Simulation summary

Task: estimate the r2SCAN+rVV10 shifted to the HSE06 gap result for Cs6SeTe2 (space group Immm, no. 71).
Answer: calculated offset of the absorption onset above the band gap 0.49 eV, direct optical absorption onset E_onset at 10 μm⁻¹ 3.46 eV, direct optical absorption coefficient α at λ = 589 nm 0.00 per μm and maximum theoretical PV efficiency for a 0.5-micrometer-thick absorber (direct absorption only) 2.9 %

Task: estimate the r2SCAN+DMFT at 600 K with no U on the anions, paramagnetic, from the conductivity under 0.5 eV result for LuNiO3 (space group Pnma) (double counting: following, bands: r2scan, kelvin: 600, wavelength: 5000).
Answer: DMFT plasma energy from the partial conductivity sum rule with a cutoff of 0.5 eV 2.41 eV

Q: What does r2SCAN+U give for Ca5VO6 (space group C2/m) (at 600 K)?
A: The phonon frequency below which 50% of the heat is carried for a grain size of 100 nm is 130 cm^-1 and the phonon frequency below which 90% of the heat is carried for a grain size of 100 nm is 262 cm^-1.

Task: estimate the PBEsol result for GeSSnTe (space group Pm, no. 6) (+0.5% (100) biaxial strain) (remark: without LO-TO splitting).
Answer: highest phonon wavenumber at q = 0 (without LO–TO splitting) 215 cm^-1